Simulation summary

Q: What does DFT-r2SCAN give for Pt2Sc2La2O (I4/mmm, no. 139)?
A: The free-carrier plasma energy without interband screening is 3.57 eV, the lowest principal unscreened plasma frequency is 3.34 eV, the lowest bulk plasmon energy is 11.95 eV, the solar absorptance of an opaque sample is 45 %, the daylight transmission at 10 nm thickness is 36 % and the width of the hyperbolic frequency range is 0.00 eV.

Task: estimate the DFT-r2SCAN result for Ga5Pd2Y4 (P2/m, no. 10).
Answer: Drude plasma frequency 3.97 eV, root-mean-square Fermi velocity 4.98 ×10⁵ m/s, interconnect figure of merit ρλ 16.7 ×10⁻¹⁶ Ω m², ωp,min 2.99 eV, ωp,max 5.09 eV and ρ × λ (best axis) 10.8 ×10⁻¹⁶ Ω m²